GaZn2CoBa (P4/mmm) was studied in DFT-r2SCAN, where its E_form equals -0.2 eV/atom.

Cd2C3 (C2/m) was studied in DFT-r2SCAN (remark: without LO-TO splitting), where its highest-frequency Γ mode without LO–TO splitting equals 1702 cm^-1.

Li2MgTiO4 (I-4m2) was studied in DFT-r2SCAN, where its calculated min. direct gap equals 2.35 eV.

Within DFT-r2SCAN, Rh4CoV4 (I4/mmm) is found to have an interband contribution to ε_2 at 3 eV of 30 and an interband contribution to ε_2 at 5 eV of 8.2.

Rh6Fe5Mn (Cmmm) was studied in DFT-r2SCAN, where its volume equals 14 Å3/atom.

Sn3Zn2O8 (P63mc) (absolute temperature 600 K) was studied in DFT-r2SCAN, where its median phonon mean free path for heat conduction equals 27 nm, its median group velocity of heat-carrying phonons equals 3.0 km/s and its median relaxation time of heat-carrying phonons equals 7.2 ps.

A (001) slab of RuTl2Cl2Br4 (C2/m) (d_slab = 11.7 Å) was studied in DFT-r2SCAN, where its max. atomic spin moment m_s equals 1.414 Bohr magnetons.

AuCs3S (Pnma) was studied in r²SCAN+rVV10, where its energy above hull (E_hull) equals 53 meV/atom, its cohesive energy E_c equals 2.69 eV/atom, its ρ equals 4.95 g/cm^3 and its formation energy per atom including spin-orbit coupling equals -0.818 eV/atom.

P63/mmc MoTe2(0001) with a P63/m PrBr3(10-11) overlayer was studied in r²SCAN+rVV10 with HSE06 band edges (remark: 4f levels left out), where its valence band step from MoTe2 to PrBr3 equals -2.61 eV and its conduction band step from MoTe2 to PrBr3 equals 0.496 eV.

Within DFT-r2SCAN, YNaP4O12 (P21/c) is found to have a conduction-band effective mass at 2° from the a axis of 0.57 m_0, an effective electron mass at 2° to the ab-plane normal of 0.59 m_0 and an electron effective mass along b of 0.60 m_0.

Within r²SCAN+SOC, valence-band holes in AlInCu2S4 (I-42m) (remark: The undoped crystal's own electrons and holes change the coefficient by 10 μV/K or more up to 10¹⁸ per cm³ at 900 K, and the second set's often at heavier doping and lower temperature too. Those values hang on the gap, and on giving electrons and holes the same relaxation time. r2SCAN usually makes a gap too narrow. HSE06 gives these bands a gap of 1.75 eV) is found to have a peak τ-scaled power factor σS²/τ at 300 K of 14 ×10¹⁰ W/(m K² s), a peak τ-scaled power factor σS²/τ at 600 K of 44 ×10¹⁰ W/(m K² s) and a peak τ-scaled power factor σS²/τ at 900 K of 66 ×10¹⁰ W/(m K² s).

Within r²SCAN+SOC, MnCuSbS4 (Imma) is found to have an anisotropy constant K of 0.26 MJ/m³, a magnetocrystalline anisotropy (MCA) of 0.22 meV per magnetic atom, a μ₀H_a of 2.0 T, a hardness parameter κ of 1.71, an upper bound on (BH)_max of 22 kJ/m³ and a spin part of the magnetisation of 0.33 T.

NaZnO3H3 (P42bc) was studied in DFT-r2SCAN, where its volume equals 9 Å3/atom.

Within DFT-PBEsol, V2BiLuO8 (I-4) is found to have a lowest optical-branch frequency at the BZ center (negative for an imaginary mode) of 91.61 cm^-1.

Within DFT-r2SCAN, TlPtP2O8 (R-3) is found to have a minimum P–O interatomic distance of 1.52 Å, a minimum Pt–O interatomic distance of 1.98 Å and a minimum Tl–O interatomic distance of 2.85 Å.

OsFr2BrClF4 (Fmm2) was studied in DFT-r2SCAN, where its mean Os spin magnetic moment including the spin polarization it induces equals 2 Bohr magnetons.

AlNaK2As2 (Ibam) was studied in DD-RSH-CAM with spin-orbit coupling, where its calculated DD-RSH-CAM direct–fundamental gap difference E_g,dir − E_g equals 0.16 eV.

SnLaTe3 (C2/m) was studied in r²SCAN+rVV10, where its electron DOS mass m_de equals 0.46 m_0, its effective DOS N_c (T = 300 K) equals 7.8e+18 cm^-3, its energy separation to the next conduction band equals 1.03 eV, its effective mass (holes) equals 0.35 m_0, its density-of-states mass m_d* for holes equals 0.75 m_0 and its 300 K effective density of valence-band states N_V equals 1.6e+19 cm^-3.

Fddd RuAl2(111) on F-43m ZnTe(110) was studied in r²SCAN+rVV10 with HSE06 band edges, where its valence band step from ZnTe to RuAl2 equals 0.791 eV and its conduction band step from ZnTe to RuAl2 equals -0.649 eV.

Within DFT-r2SCAN, Eu2Zn2As3 (C2/m) is found to have a mean atoms-in-molecules (AIM) charge on Eu of 1.37 e, a mean atoms-in-molecules (AIM) charge on Zn of 0.47 e and a mean atoms-in-molecules (AIM) charge on As of -1.22 e.

ZnAuRhTi (P4mm) was studied in DFT-r2SCAN, where its volume equals 15 Å3/atom.

Within MACE-MPA-0 (machine-learned potential), Cu2CdHfSe4 (I-42m) (+0.5% uniaxial strain along [001]) is found to have a volume of 25 Å3/atom.

Within DFT-r2SCAN, Y5CS5 (C2/m) is found to have an ε_1 at 633 nm of 6.3 and an ε″(633 nm) of 2.4.

NiSc6S6 (R-3) was studied in DFT-r2SCAN, where its G equals 52 GPa and its Young's modulus equals 127 GPa.